Computed values

Task: estimate the PBEsol result for Si: the Si(001) surface with 1 B and 2 Si added, structure e9df77.
Answer: energy change from the start -2.79 eV